| Formula | Space group | System | Functional | Remark | Result |
|---|---|---|---|---|---|
| V4O9 | C2/m | - | hybrid DFT (HSE06) | - | maximum absolute site-projected moment within V spheres 0.70 Bohr magnetons; maximum absolute site-projected moment within O spheres 0.12 Bohr magnetons |
| Ti2PdC | P63/mmc | - | r²SCAN+DMFT at 600 K with a fixed double counting | - | DMFT magnetic-ion character of the band-edge states (lesser of the two edge values, 0 if there is no gap or a broad band defines it) 0.00 % |
| Pmmn Cu3Al(100) on F-43m GaAs(110) | - | - | r²SCAN+rVV10 with HSE06 band edges | this method failed a lab check: a barrier's change between two metals on one substrate | φ_Bn 0.64 eV; φ_Bp 0.67 eV |
| wurtzite BeO | - | oxygen-site vacancy complexed with a beryllium-site vacancy | hybrid DFT (HSE06) | shallow levels aren't counted | maximum stable defect charge q 2 e |
| Al4As3Sb | R3m | - | HSEsol | - | theoretical smallest direct gap 1.425 eV; m_h* (harmonic average over directions) 0.268 m₀ |
| Cu3Zn2 | Fdd2 | - | DFT (r2SCAN) | - | PDOS(E_F) of copper 3d orbitals per eV per atom of Cu 0.062; PDOS(E_F) of zinc 3d orbitals per eV per atom of Zn 0.006 |
| Y3CuZn3 | C2/m | - | DFT (r2SCAN) | - | free-carrier plasma frequency 2.49 eV; rms electron group velocity at E_F 2.91 ×10⁵ m/s; ρ_0 × λ 24.9 ×10⁻¹⁶ Ω m²; lowest Drude plasma frequency 1.93 eV; highest plasma frequency ω_p in any direction 3.01 eV; resistivity × MFP along the best axis 18.8 ×10⁻¹⁶ Ω m² |
| Ti2Zn3In3 | Pmmm | - | DFT (r2SCAN) | - | elastic constant C44 60.0 GPa; elastic constant C55 62.2 GPa; elastic constant C66 64.6 GPa |
| CuMn(CO3)2 | P-1 | - | r²SCAN+U | - | ρ 4.02 g cm⁻³; formation energy with respect to competing phases 4 meV atom⁻¹ |
| Ti2Pd5 | C2/c | (001)-oriented surface, 10.6-Å-thick slab | hybrid DFT (HSE06) | - | electronic DOS in a window of about ±0.2 eV centered on the Fermi energy 0.462 states/eV per atom |
| Pm-3m RuAl(100) on F-43m ThNiSn(100) | - | - | r²SCAN+rVV10 | this method failed a lab check: work of separation | work of separation 4.24 J/m^2 |
| GaV2O5 | C2/c | at 300 kelvin | r²SCAN+U | - | lattice thermal conductivity along the a axis within a single 100 nm grain 3.9 W/(m·K); lattice thermal conductivity along the b axis within a single 100 nm grain 3.5 W/(m·K); lattice thermal conductivity along the c axis within a single 100 nm grain 2.6 W/(m·K) |